Computed values

r²SCAN predicts that tetragonal PbCl2F [I4/mmm] has a unit-cell volume of 518.6 Å³, a number of formula units Z of 4 and a volume per atom of 32.41 Å³.

r²SCAN gives tetragonal LaPd6Au [P4/mmm] a unit-cell volume (Z = 1) of 136.1 Å³.

PET-OMAD-S (machine-learned potential) predicts that FeSi-type RuSi has a unit-cell volume (8 atoms) of 103.0 Å³ and a volume per atom of 12.88 Å³.

PET-OMat-S (machine-learned potential) predicts that RuAgCo [Pmm2] has a unit-cell volume (Z = 2) of 85.62 Å³.

rev-vdW-DF2 predicts that α-ZrNCl has a unit-cell volume of 118.4 Å³, a number of atoms in the cell of 6 and a volume per atom of 19.73 Å³.

r²SCAN gives orthorhombic Ti2N [Cmcm] a unit-cell volume (Z = 8) of 304.6 Å³.

r²SCAN predicts that tetragonal CrCoAl [I4mm] has a unit-cell volume of 69.10 Å³ and a number of atoms in the cell of 6.

optPBE-vdW predicts that CuAu-ordered AlGaN2 has a unit-cell volume of 45.02 Å³ and a number of atoms in the cell of 4.

r²SCAN gives monoclinic InAlO [P2_1/c] a unit-cell volume of 1145 Å³ and a number of atoms in the cell of 72.

r²SCAN gives orthorhombic Sr2Au [Pnnm] a unit-cell volume of 249.8 Å³, a number of atoms in the cell of 6 and a volume per atom of 41.64 Å³.

GGA-PBE gives trigonal Rb2LiFeF6 [P-3m1] a unit-cell volume of 164.0 Å³ and a number of formula units Z of 1.

GGA-PBEsol predicts that rhombohedral ZrTiNi2Ge2 [R3m] has a unit-cell volume (hexagonal axes, 18 atoms) of 279.5 Å³.

r2SCAN+rVV10 predicts that Rb5AuO2 [Cmcm] has a unit-cell volume (Z = 4) of 990.7 Å³.

r²SCAN gives Th2SbTe [P4/mmm] a unit-cell volume of 115.3 Å³, a number of atoms in the cell of 4 and a volume per atom of 28.83 Å³.

r²SCAN gives orthorhombic PdNiSi2 [Pmn2_1] a unit-cell volume (8 atoms) of 107.3 Å³ and a volume per atom of 13.41 Å³.

PET-OMat-S (machine-learned potential) predicts that Ni3Sn [I4/mmm] has a unit-cell volume of 103.4 Å³ and a number of formula units Z of 2.

LDA predicts that cubic Sr2CaRuO6 [Fm-3m] (remark: not the ground state; doubtful) has a unit-cell volume of 524.9 Å³, a number of formula units Z of 4 and a volume per atom of 13.12 Å³.

SevenNet-l3i5 (machine-learned potential) gives trigonal BaIrSiO6 [P312] a unit-cell volume of 127.6 Å³ and a number of formula units Z of 1.

PBEsol+D3 gives triclinic ZnIn2S2Se2 [P1] a unit-cell volume (7 atoms) of 167.1 Å³.

HSE gives monoclinic ScHf2Zr2 [C2/m] a unit-cell volume (Z = 2) of 234.1 Å³.

r2SCAN+rVV10 gives tetragonal Y2Ni2S5 [P4/mmm] a unit-cell volume (Z = 1) of 188.5 Å³.

r2SCAN+rVV10 gives trigonal Ca7Mg2Sb2Te6 [P-3m1] a unit-cell volume (Z = 1) of 525.3 Å³ and a volume per atom of 30.90 Å³.

r²SCAN gives Ba2FeRh4B4 [Fmmm] a unit-cell volume (44 atoms) of 659.6 Å³.

r²SCAN predicts that tetragonal Ti3Cu2Au [P4mm] has a unit-cell volume (Z = 1) of 91.02 Å³ and a volume per atom of 15.17 Å³.

LDA predicts that face-centered cubic Pb has a unit-cell volume of 115.9 Å³ and a number of atoms in the cell of 4.

LDA gives tetragonal GeS2 [P4_2/nmc] a unit-cell volume of 124.5 Å³, a number of formula units Z of 2 and a volume per atom of 20.75 Å³.

PET-OMAD-S (machine-learned potential) predicts that RbLi3I4 [Pm-3m] has a unit-cell volume of 271.8 Å³ and a number of formula units Z of 1.

PET-OMat-S (machine-learned potential) gives GeSi2C3 [Cm] a unit-cell volume of 137.7 Å³ and a number of formula units Z of 2.

LDA gives trigonal TaNb5S6 [P-31m] a unit-cell volume of 180.8 Å³, a number of formula units Z of 1 and a volume per atom of 15.07 Å³.

MS-B86bl gives Hg2BC2 [I4/mmm] a unit-cell volume (10 atoms) of 141.8 Å³ and a volume per atom of 14.18 Å³.

GGA-PBEsol predicts that orthorhombic Pd3Ni3Sn2 [Pmm2] has a unit-cell volume (Z = 1) of 113.6 Å³.

r²SCAN gives orthorhombic Ta6WMo [Pmmm] a unit-cell volume of 139.6 Å³, a number of formula units Z of 1 and a volume per atom of 17.45 Å³.